Calculated properties

When BaO (Fm-3m) is measured, the cohesive energy is 5.15 eV per atom (from formation heats). When BaO (rock salt, Fm-3m) is measured, the density is 5.992 g/cm³ (298 K, X-ray density). According to DFT (r2SCAN), NiAs-type barium oxide has a theoretical density of 6.20 g/cm^3, an energy above the convex hull of competing phases of 15 meV/atom and a cohesive energy of the solid of 5.18 eV per atom.
According to DFT (r2SCAN), tetragonal Rb5Al4F17 (P4/mmm) has a theoretical density of 3.77 g/cm^3 and a cohesive energy of the solid of 4.85 eV per atom.
At the r²SCAN+rVV10 level, vacancy-ordered double perovskite cesium titanium bromide shows a theoretical density of 4.39 g/cm^3, an energy above the convex hull of competing phases of -82 meV/atom and a cohesive energy of the solid of 3.46 eV per atom.
At the r²SCAN+rVV10 level, rhombohedral NaErTe2 (R-3m) shows a theoretical density of 6.06 g/cm^3 and an energy above the convex hull of competing phases of -109 meV/atom.
In experiments on CuI (marshite, F-43m), the density is 5.6 g/cm³ (given as specific gravity). At the rev-vdW-DF2 level, copper(I) iodide-IV shows a theoretical density of 5.97 g/cm^3.
At the DFT (r2SCAN) level, tetragonal ZnTh(BO3)2 (I-42d) shows a theoretical density of 5.97 g/cm^3, an energy above the convex hull of competing phases of 66 meV/atom and a cohesive energy of the solid of 6.53 eV per atom.
When K2TiCl6 (Fm-3m) is measured, the density is 2.4 g/cm³ (298 K). At the r²SCAN+rVV10 level, vacancy-ordered double perovskite potassium hexachlorotitanate shows a theoretical density of 2.48 g/cm^3, an energy above the convex hull of competing phases of -80 meV/atom and a cohesive energy of the solid of 3.78 eV per atom.
According to DFT (r2SCAN), triclinic Cs2Hg2I5Br (P1) has a theoretical density of 4.78 g/cm^3, an energy above the convex hull of competing phases of 22 meV/atom and a cohesive energy of the solid of 1.98 eV per atom.
According to DFT (r2SCAN), hexagonal Pt2SbSe2 (P6_3/mmc) has a theoretical density of 10.61 g/cm^3, a cohesive energy of the solid of 4.13 eV per atom and a N(EF) of 0.352 per eV per atom.
At the DFT (r2SCAN) level, orthorhombic ScMn6GaPb5 (Pmm2) shows a theoretical density of 8.59 g/cm^3, an energy above the convex hull of competing phases of 93 meV/atom, a cohesive energy of the solid of 3.14 eV per atom and a N(EF) of 0.66 per eV per atom.
When Rb2MoO4 (C2/m) is measured, the density is 3.877 g/cm³ (I, monoclinic, X-ray powder diffraction). At the r²SCAN+rVV10 level, monoclinic rubidium molybdate shows a theoretical density of 4.01 g/cm^3, an energy above the convex hull of competing phases of -141 meV/atom and a cohesive energy of the solid of 5.02 eV per atom.
At the DFT (r2SCAN) level, orthorhombic KCo3Se3 (Immm) shows a theoretical density of 4.86 g/cm^3, a cohesive energy of the solid of 3.72 eV per atom and a N(EF) of 0.43 per eV per atom.
At the DFT (r2SCAN) level, trigonal Ca2(CO3)I2 (P321) shows a theoretical density of 3.27 g/cm^3 and a cohesive energy of the solid of 5.03 eV per atom.
At the DFT (r2SCAN) level, NaAgZn2As2 (P4/nmm) (no spin) shows a theoretical density of 5.75 g/cm^3 and a cohesive energy of the solid of 2.40 eV per atom.
According to r²SCAN+rVV10, monoclinic Li2PdI6 (C2/m) has a theoretical density of 4.75 g/cm^3, an energy above the convex hull of competing phases of 92 meV/atom and a cohesive energy of the solid of 2.41 eV per atom.
At the r²SCAN+U level, rhombohedral DyFe15O24 (R3m) shows a theoretical density of 5.16 g/cm^3.